## InIr2Nb2Sb (I-42d), free holes
r2SCAN with spin–orbit coupling results
remark: The undoped crystal's own electrons and holes change the coefficient by 10 μV/K or more up to 10¹⁸ per cm³ at 600 K and up to 10¹⁹ at 900 K, and the second set's often at heavier doping and lower temperature too. Those values, of which some even have their sign reversed, hang on the gap, and on giving electrons and holes the same relaxation time. HSE06 gives these bands a gap of 1.00 eV
Seebeck coefficient α for a doping density of 1e+18/cm³ at 600 K: 505 μV/K
Seebeck coefficient α for a doping density of 1e+19/cm³ at 600 K: 362 μV/K
Seebeck coefficient α for a doping density of 1e+20/cm³ at 600 K: 187 μV/K
Seebeck coefficient α for a doping density of 1e+21/cm³ at 600 K: 98 μV/K

## MgAg2GeS4 (Pmn2_1), CB electrons
HSE06 with spin–orbit coupling results
Seebeck coefficient α for a doping density of 1e+18/cm³ at 600 K: -404 μV/K
Seebeck coefficient α for a doping density of 1e+19/cm³ at 600 K: -214 μV/K
Seebeck coefficient α for a doping density of 1e+20/cm³ at 600 K: -73 μV/K

## ZrBiO4 (P-1), free holes
r2SCAN with spin–orbit coupling results
remark: The undoped crystal's own electrons and holes change the coefficient by 10 μV/K or more up to 10¹⁸ per cm³ at 900 K, and the second set's often at heavier doping and lower temperature too. Those values hang on the gap, and on giving electrons and holes the same relaxation time. r2SCAN usually makes a gap too narrow. HSE06 gives these bands a gap of 2.26 eV
Seebeck coefficient α for a doping density of 1e+18/cm³ at 600 K: 768 μV/K
Seebeck coefficient α for a doping density of 1e+19/cm³ at 600 K: 570 μV/K
Seebeck coefficient α for a doping density of 1e+20/cm³ at 600 K: 371 μV/K
Seebeck coefficient α for a doping density of 1e+21/cm³ at 600 K: 172 μV/K

## IrSi3P3 (P2_1), CB electrons
r2SCAN with spin–orbit coupling results
Seebeck coefficient α for a doping density of 1e+18/cm³ at 600 K: -647 μV/K
Seebeck coefficient α for a doping density of 1e+19/cm³ at 600 K: -450 μV/K
Seebeck coefficient α for a doping density of 1e+20/cm³ at 600 K: -259 μV/K
Seebeck coefficient α for a doping density of 1e+21/cm³ at 600 K: -96 μV/K

## SnInSe3 (P-1), CB electrons
r2SCAN with spin–orbit coupling results
remark: The undoped crystal's own electrons and holes change the coefficient by 10 μV/K or more up to 10²¹ per cm³ at 300 K, up to 10²¹ at 600 K and up to 10²¹ at 900 K, and the second set's often at heavier doping and lower temperature too. Those values, of which some even have their sign reversed, hang on the overlap, and on giving electrons and holes the same relaxation time. r2SCAN can close a real gap. HSE06 gives these bands no gap
Seebeck coefficient α for a doping density of 1e+18/cm³ at 600 K: 1 μV/K
Seebeck coefficient α for a doping density of 1e+19/cm³ at 600 K: 1 μV/K
Seebeck coefficient α for a doping density of 1e+20/cm³ at 600 K: 2 μV/K
Seebeck coefficient α for a doping density of 1e+21/cm³ at 600 K: 4 μV/K

## TeSe3O (P1), free holes
r2SCAN with spin–orbit coupling results
remark: The undoped crystal's own electrons and holes change the coefficient by 10 μV/K or more up to 10¹⁸ per cm³ at 900 K, and the second set's often at heavier doping and lower temperature too. Those values hang on the gap, and on giving electrons and holes the same relaxation time. r2SCAN usually makes a gap too narrow. HSE06 gives these bands a gap of 1.70 eV
Seebeck coefficient α for a doping density of 1e+18/cm³ at 600 K: 614 μV/K
Seebeck coefficient α for a doping density of 1e+19/cm³ at 600 K: 416 μV/K
Seebeck coefficient α for a doping density of 1e+20/cm³ at 600 K: 227 μV/K
Seebeck coefficient α for a doping density of 1e+21/cm³ at 600 K: 81 μV/K

## SnBaO2 (P2_1/c), free holes
HSE06 with spin–orbit coupling results
Seebeck coefficient α for a doping density of 1e+18/cm³ at 600 K: 620 μV/K
Seebeck coefficient α for a doping density of 1e+19/cm³ at 600 K: 422 μV/K
Seebeck coefficient α for a doping density of 1e+20/cm³ at 600 K: 229 μV/K
Seebeck coefficient α for a doping density of 1e+21/cm³ at 600 K: 74 μV/K

## Ag2Se (Pnma), CB electrons
r2SCAN with spin–orbit coupling results
remark: The undoped crystal's own electrons and holes change the coefficient by 10 μV/K or more up to 10¹⁹ per cm³ at 300 K, up to 10²⁰ at 600 K and up to 10²⁰ at 900 K, and the second set's often at heavier doping and lower temperature too. Those values, of which some even have their sign reversed, hang on the gap, and on giving electrons and holes the same relaxation time. r2SCAN usually makes a gap too narrow. HSE06 gives these bands a gap of 0.28 eV
Seebeck coefficient α for a doping density of 1e+18/cm³ at 600 K: 18 μV/K
Seebeck coefficient α for a doping density of 1e+19/cm³ at 600 K: -5 μV/K
Seebeck coefficient α for a doping density of 1e+20/cm³ at 600 K: -87 μV/K

## AlAgGeO4 (I-4), CB electrons
HSE06 with spin–orbit coupling results
Seebeck coefficient α for a doping density of 1e+18/cm³ at 600 K: -469 μV/K
Seebeck coefficient α for a doping density of 1e+19/cm³ at 600 K: -275 μV/K
Seebeck coefficient α for a doping density of 1e+20/cm³ at 600 K: -107 μV/K

## La3AlS6 (Cmc21), holes
r2SCAN with spin–orbit coupling results
Seebeck coefficient α for a doping density of 1e+18/cm³ at 600 K: 656 μV/K
Seebeck coefficient α for a doping density of 1e+19/cm³ at 600 K: 458 μV/K
Seebeck coefficient α for a doping density of 1e+20/cm³ at 600 K: 262 μV/K
Seebeck coefficient α for a doping density of 1e+21/cm³ at 600 K: 85 μV/K

## Zn4P6N12S (I-43m), electrons
HSE06 with spin–orbit coupling results
Seebeck coefficient α for a doping density of 1e+18/cm³ at 600 K: -596 μV/K
Seebeck coefficient α for a doping density of 1e+19/cm³ at 600 K: -399 μV/K
Seebeck coefficient α for a doping density of 1e+20/cm³ at 600 K: -214 μV/K
Seebeck coefficient α for a doping density of 1e+21/cm³ at 600 K: -103 μV/K

## In3ZnAsSe4 (P1), free holes
HSE06 with spin–orbit coupling results
Seebeck coefficient α for a doping density of 1e+18/cm³ at 600 K: 598 μV/K
Seebeck coefficient α for a doping density of 1e+19/cm³ at 600 K: 401 μV/K
Seebeck coefficient α for a doping density of 1e+20/cm³ at 600 K: 218 μV/K
Seebeck coefficient α for a doping density of 1e+21/cm³ at 600 K: 85 μV/K

## PtAgAsS2 (Cmc2_1), free holes
r2SCAN with spin–orbit coupling results
remark: The undoped crystal's own electrons and holes change the coefficient by 10 μV/K or more up to 10¹⁸ per cm³ at 300 K, up to 10¹⁹ at 600 K and up to 10²⁰ at 900 K, and the second set's often at heavier doping and lower temperature too. Those values, of which some even have their sign reversed, hang on the gap, and on giving electrons and holes the same relaxation time. r2SCAN usually makes a gap too narrow. HSE06 gives these bands a gap of 0.69 eV
Seebeck coefficient α for a doping density of 1e+18/cm³ at 600 K: -75 μV/K
Seebeck coefficient α for a doping density of 1e+19/cm³ at 600 K: 125 μV/K
Seebeck coefficient α for a doping density of 1e+20/cm³ at 600 K: 161 μV/K
Seebeck coefficient α for a doping density of 1e+21/cm³ at 600 K: 81 μV/K

## Bi4SiSe7 (P-3m1), CB electrons
HSE06 with spin–orbit coupling results
Seebeck coefficient α for a doping density of 1e+18/cm³ at 600 K: -171 μV/K
Seebeck coefficient α for a doping density of 1e+19/cm³ at 600 K: -180 μV/K
Seebeck coefficient α for a doping density of 1e+20/cm³ at 600 K: -81 μV/K

## Nd2O2Te (I4/mmm), free holes
r2SCAN with spin–orbit coupling results
Seebeck coefficient α for a doping density of 1e+18/cm³ at 600 K: 722 μV/K
Seebeck coefficient α for a doping density of 1e+19/cm³ at 600 K: 523 μV/K
Seebeck coefficient α for a doping density of 1e+20/cm³ at 600 K: 328 μV/K
Seebeck coefficient α for a doping density of 1e+21/cm³ at 600 K: 141 μV/K

## Sn2Li7 (Cmmm), free holes
HSE06 with spin–orbit coupling results
Seebeck coefficient α for a doping density of 1e+18/cm³ at 600 K: -11 μV/K
Seebeck coefficient α for a doping density of 1e+19/cm³ at 600 K: -11 μV/K
Seebeck coefficient α for a doping density of 1e+20/cm³ at 600 K: -11 μV/K
Seebeck coefficient α for a doping density of 1e+21/cm³ at 600 K: -4 μV/K